Simulation summary

Formula & Symmetry & Case & Functional & Result & measured \\
\hline
triclinic FeAu(CO3)2 & P-1, triclinic & - & r2SCANh & calculated energy gap 1.9 eV & - \\
rhombohedral LaIr4Sn3As9 & R3, rhombohedral & - & r2SCAN+rVV10 & formation energy from the elements -0.6 eV atom⁻¹ & - \\
monoclinic PoOBr2 & C2/m, monoclinic & - & r2SCAN+rVV10 & magnetization M 0.0 Bohr magnetons per atom & - \\
monoclinic Ba2PI2 & C2/m, monoclinic & - & r2SCAN+rVV10 & formation energy from the elements -1.7 eV atom⁻¹ & - \\
Ta2B & I4/mcm & - & r2SCAN meta-GGA & density ρ 15.19 g/cc; decomposition energy (negative if stable) 33 meV/atom; cohesive energy per atom 7.95 eV atom⁻¹; DOS(EF) 0.44 per eV per atom & density = 15.16 g/cm³ (X-ray) \\
CsCl-type CaTl & Pm-3m, cubic & - & rSCAN & DOS near EF (about ±0.2 eV) 0.428 states/eV per atom; ⟨vF⟩ 10.30 10⁵ m/s & - \\
orthorhombic K2SiO3 & Cmcm, orthorhombic & - & r2SCAN+rVV10 & density ρ 2.63 g/cc; decomposition energy (negative if stable) 26 meV/atom; cohesive energy per atom 5.09 eV atom⁻¹ & K2SiO3 (phase not stated): density = 2.27 g/cm³ \\
monoclinic Tl2FeSe2 & C2/m, monoclinic & double counting: following, kelvin: 600 & PBEsol+DMFT at 600 K & relative DMFT spectral weight of the magnetic ions at the poorer gap edge (taken as 0 for no gap or a gap set by a wide band) 0.0 % & - \\
orthorhombic ThIrGe2Si & Imm2, orthorhombic & - & r2SCAN meta-GGA & V/N 19 Å³/atom & - \\
rhombohedral CsGeF3 & R3m, rhombohedral & - & r2SCAN meta-GGA & magnetization M 0.0 Bohr magnetons per atom & - \\
Mn3VF8 & P-31m & - & r2SCAN+U & largest atomic magnetic moment 4.29 μ_B; saturation magnetization 0.66 T; energy of the lowest non-ferromagnetic order relative to the ferromagnetic state -11 meV per magnetic atom & - \\
cubic ThB6 & Pm-3m, cubic & - & r2SCAN meta-GGA & compression modulus 204 GPa & - \\